| formula | symmetry | measured | method | result |
|---|---|---|---|---|
| Sr₃Pd₂As₃ | Cmcm | - | r2SCAN+rVV10 | energy above the convex hull 25 meV/atom; cohesive energy Ec 4.10 eV per atom; density of states at the Fermi level 0.27 per eV per atom; band value of the electronic specific heat coefficient 5.12 mJ/(mol K²); calculated density 5.99 g/cm^3 |
| YFe₃Co₂ | P6/mmm | - | DFT-r2SCAN | energy above the convex hull 70 meV/atom; cohesive energy Ec 4.68 eV per atom; density of states at the Fermi level 0.57 per eV per atom; band value of the electronic specific heat coefficient 8.04 mJ/(mol K²); calculated density 7.14 g/cm^3 |
| YPt2CuSi2 | P-3m1 | - | DFT-r2SCAN | energy above the convex hull 81 meV/atom; cohesive energy Ec 5.68 eV per atom; density of states at the Fermi level 0.46 per eV per atom; band value of the electronic specific heat coefficient 6.42 mJ/(mol K²); calculated density 10.01 g/cm^3; DFT+SOC formation energy -0.881 eV per atom |
| Zn₅Ga₃Al₃ | C2 | - | DFT-r2SCAN | energy above the convex hull 107 meV/atom; cohesive energy Ec 2.32 eV per atom; density of states at the Fermi level 0.31 per eV per atom; band value of the electronic specific heat coefficient 8.1 mJ/(mol K²); calculated density 5.61 g/cm^3 |
| La₄RuGa₃ | Pmm2 | - | DFT-r2SCAN | energy above the convex hull 53 meV/atom; cohesive energy Ec 4.39 eV per atom; density of states at the Fermi level 0.71 per eV per atom; band value of the electronic specific heat coefficient 13.44 mJ/(mol K²); calculated density 6.77 g/cm^3 |
| Ca₂Rh₃CuSn₄ | P4̄m2 | - | DFT-r2SCAN | energy above the convex hull 73 meV/atom; cohesive energy Ec 4.28 eV per atom; density of states at the Fermi level 0.54 per eV per atom; band value of the electronic specific heat coefficient 12.8 mJ/(mol K²); calculated density 7.19 g/cm^3; DFT+SOC formation energy -0.537 eV per atom |
| NiPt₅ | P4/mmm | - | DFT-r2SCAN | energy above the convex hull 11 meV/atom; cohesive energy Ec 5.57 eV per atom; density of states at the Fermi level 1.05 per eV per atom; band value of the electronic specific heat coefficient 14.82 mJ/(mol K²); calculated density 19.6 g/cm^3; DFT+SOC formation energy -0.050 eV per atom |
| RbRuIrAs₂ | I4̄m2 | - | DFT-r2SCAN | energy above the convex hull 0.0 meV/atom; cohesive energy Ec 4.55 eV per atom; density of states at the Fermi level 0.23 per eV per atom; band value of the electronic specific heat coefficient 2.70 mJ/(mol K²); calculated density 7.65 g/cm^3; DFT+SOC formation energy -0.557 eV per atom |
| HfZrPd₃ | C2/m | - | DFT-r2SCAN | energy above the convex hull 93 meV/atom; cohesive energy Ec 5.55 eV per atom; density of states at the Fermi level 0.62 per eV per atom; band value of the electronic specific heat coefficient 7.25 mJ/(mol K²); calculated density 11.19 g/cm^3; DFT+SOC formation energy -0.676 eV per atom |
| ScTi₃Zn₄ | P4/mmm | - | DFT-r2SCAN | energy above the convex hull 37 meV/atom; cohesive energy Ec 3.26 eV per atom; density of states at the Fermi level 0.33 per eV per atom; band value of the electronic specific heat coefficient 6.16 mJ/(mol K²); calculated density 5.77 g/cm^3 |
| YbGe(PO₄)₂ | C2/c | - | DFT-r2SCAN | energy above the convex hull 80 meV/atom; cohesive energy Ec 5.44 eV per atom; density of states at the Fermi level 0.17 per eV per atom; band value of the electronic specific heat coefficient 4.7 mJ/(mol K²); calculated density 5.17 g/cm^3; DFT+SOC formation energy -2.478 eV per atom |
| copper gallium ditelluride (CuGaTe2) | P3m1 | CuGaTe2 (I-42d): cohesive energy = 3.239 eV per atom (heat of atomization), formation enthalpy = -0.4358 eV/atom; CuGaTe2 (chalcopyrite, I-42d): density = 5.99 g/cm³ | r2SCAN+rVV10 | energy above the convex hull 76 meV/atom; cohesive energy Ec 3.29 eV per atom; density of states at the Fermi level 0.18 per eV per atom; band value of the electronic specific heat coefficient 1.68 mJ/(mol K²); calculated density 5.95 g/cm^3; DFT+SOC formation energy -0.237 eV per atom |